Crystal & Space group & Functional & Result & measured \\
\hline
Ti4FeGe3 & I4/mcm & r2SCAN meta-GGA & energy above the ground-state hull 32 meV per atom; cohesive energy (E$_{coh}$) 5.01 eV/atom; N(E$_F$) 0.59 per eV per atom; unrenormalized Sommerfeld coefficient γ$_0$ 11.20 mJ/(mol K²); calculated density 6.37 g/cm^3 & - \\
tetragonal FeNbN & P4/nmm & r2SCAN meta-GGA & energy above the ground-state hull 70 meV per atom; cohesive energy (E$_{coh}$) 6.12 eV/atom; N(E$_F$) 0.28 per eV per atom; unrenormalized Sommerfeld coefficient γ$_0$ 1.95 mJ/(mol K²); calculated density 8.09 g/cm^3 & - \\
monoclinic Mo$_6$Fe$_3$PtN$_2$ & P2$_1$ & r2SCAN meta-GGA & energy above the ground-state hull 27 meV per atom; cohesive energy (E$_{coh}$) 5.49 eV/atom; N(E$_F$) 0.54 per eV per atom; unrenormalized Sommerfeld coefficient γ$_0$ 15.2 mJ/(mol K²); calculated density 10.47 g/cm^3; spin-orbit-corrected formation energy per atom -0.233 eV/atom & - \\
orthorhombic Ba$_2$AuSe & Cmcm & r2SCAN+rVV10 & energy above the ground-state hull 56 meV per atom; cohesive energy (E$_{coh}$) 4.26 eV/atom; N(E$_F$) 0.66 per eV per atom; unrenormalized Sommerfeld coefficient γ$_0$ 6.20 mJ/(mol K²); calculated density 6.56 g/cm^3; spin-orbit-corrected formation energy per atom -1.518 eV/atom & - \\
Fe3Ni4 & Immm & r2SCAN meta-GGA & energy above the ground-state hull 21 meV per atom; cohesive energy (E$_{coh}$) 4.75 eV/atom; N(E$_F$) 0.73 per eV per atom; unrenormalized Sommerfeld coefficient γ$_0$ 11.97 mJ/(mol K²); calculated density 8.60 g/cm^3 & - \\
tetragonal CaY$_4$Mg$_5$ & P4/mmm & r2SCAN meta-GGA & energy above the ground-state hull 2 meV per atom; cohesive energy (E$_{coh}$) 2.82 eV/atom; N(E$_F$) 0.85 per eV per atom; unrenormalized Sommerfeld coefficient γ$_0$ 20.0 mJ/(mol K²); calculated density 3.02 g/cm^3 & - \\
cubic PuPt$_5$ & F$\bar{4}$3m & r2SCAN meta-GGA & energy above the ground-state hull 88 meV per atom; cohesive energy (E$_{coh}$) 5.86 eV/atom; N(E$_F$) 0.85 per eV per atom; unrenormalized Sommerfeld coefficient γ$_0$ 12.12 mJ/(mol K²); calculated density 19.28 g/cm^3; spin-orbit-corrected formation energy per atom -0.583 eV/atom & PuPt5 (phase not stated): formation enthalpy = -265 kJ/mol (298 K, Knudsen effusion mass spectrometry) \\
tetragonal VRuGa & I4mm & r2SCAN meta-GGA & energy above the ground-state hull 79 meV per atom; cohesive energy (E$_{coh}$) 4.99 eV/atom; N(E$_F$) 0.41 per eV per atom; unrenormalized Sommerfeld coefficient γ$_0$ 2.91 mJ/(mol K²); calculated density 9.09 g/cm^3 & - \\
orthorhombic Mg$_{14}$CoNi & Amm2 & r2SCAN meta-GGA & energy above the ground-state hull 91 meV per atom; cohesive energy (E$_{coh}$) 2.02 eV/atom; N(E$_F$) 0.33 per eV per atom; unrenormalized Sommerfeld coefficient γ$_0$ 12.3 mJ/(mol K²); calculated density 2.37 g/cm^3 & - \\
NdNi4Si & Cmmm & r2SCAN meta-GGA & energy above the ground-state hull 0.0 meV per atom; N(E$_F$) 0.64 per eV per atom; unrenormalized Sommerfeld coefficient γ$_0$ 9.00 mJ/(mol K²); calculated density 8.16 g/cm^3 & - \\
orthorhombic Ti$_{12}$Ga$_3$Ge & Pmmm & r2SCAN meta-GGA & energy above the ground-state hull 22 meV per atom; cohesive energy (E$_{coh}$) 4.65 eV/atom; N(E$_F$) 0.88 per eV per atom; unrenormalized Sommerfeld coefficient γ$_0$ 33.4 mJ/(mol K²); calculated density 5.48 g/cm^3 & - \\
orthorhombic LaPdCu$_2$Ga$_2$ & Cmmm & r2SCAN meta-GGA & energy above the ground-state hull 81 meV per atom; cohesive energy (E$_{coh}$) 4.07 eV/atom; N(E$_F$) 0.53 per eV per atom; unrenormalized Sommerfeld coefficient γ$_0$ 7.56 mJ/(mol K²); calculated density 8.20 g/cm^3 & - \\
tetragonal Y$_4$Ir & I4/m & r2SCAN meta-GGA & energy above the ground-state hull 78 meV per atom; cohesive energy (E$_{coh}$) 5.12 eV/atom; N(E$_F$) 0.82 per eV per atom; unrenormalized Sommerfeld coefficient γ$_0$ 9.70 mJ/(mol K²); calculated density 6.44 g/cm^3; spin-orbit-corrected formation energy per atom -0.393 eV/atom & - \\
tetragonal ZrTaSn & I4/mmm & r2SCAN meta-GGA & energy above the ground-state hull 23 meV per atom; cohesive energy (E$_{coh}$) 6.04 eV/atom; N(E$_F$) 0.45 per eV per atom; unrenormalized Sommerfeld coefficient γ$_0$ 3.18 mJ/(mol K²); calculated density 10.22 g/cm^3; spin-orbit-corrected formation energy per atom -0.404 eV/atom & - \\
tetragonal PdAuZnAl & P4mm & r2SCAN meta-GGA & energy above the ground-state hull 52 meV per atom; cohesive energy (E$_{coh}$) 3.67 eV/atom; N(E$_F$) 0.26 per eV per atom; unrenormalized Sommerfeld coefficient γ$_0$ 2.48 mJ/(mol K²); calculated density 11.02 g/cm^3; spin-orbit-corrected formation energy per atom -0.534 eV/atom & - \\
orthorhombic Sr$_2$LaCu$_4$O$_8$ & Cmmm & r2SCAN meta-GGA & energy above the ground-state hull 23 meV per atom; cohesive energy (E$_{coh}$) 4.93 eV/atom; N(E$_F$) 0.15 per eV per atom; unrenormalized Sommerfeld coefficient γ$_0$ 5.2 mJ/(mol K²); calculated density 5.85 g/cm^3 & - \\